crystal, space group, theory, result
InSnSb, F-43m, MS2, unit-cell volume 371.7 Å³; number of atoms in the cell 12
Sn4GeS5, I4, r2SCAN meta-GGA, unit-cell volume 483.2 Å³; number of atoms in the cell 20
ScInO3, R32, PET-OMat-S (machine-learned potential), "cell volume V (hexagonal axes, 30 atoms) 379.1 Å³"
B1 potassium hydride, -, r2SCAN meta-GGA, unit cell volume (Z = 4) 181.2 Å³
Cd2Ti, P4/nmm, r2SCAN meta-GGA, cell volume V 117.1 Å³; number of formula units Z 2
RuV2Ge, F-43m, r2SCAN meta-GGA, volume of the unit cell 217.4 Å³; number of formula units Z 4
YSI, Pmmn, rVV10, volume of the conventional unit cell (Z = 2) 203.9 Å³
Li2SrEuF6, R32, r2SCAN meta-GGA, "cell volume V (hexagonal axes, 30 atoms) 342.0 Å³"